{"compound": "HfCoSi", "space_group": "Pnma", "system": "dilute As solute", "method": "r²SCAN", "remark": "it replaces Si; with a chemical potential of -1.59 eV for the replaced atom", "heat of solution from its element [eV]": -1.62}
{"compound": "Ir3Si4", "space_group": "Pnma", "system": "dilute As dopant", "method": "r²SCAN", "remark": "it replaces Si; with a chemical potential of -0.45 eV for the replaced atom", "heat of solution from its element [eV]": 0.68}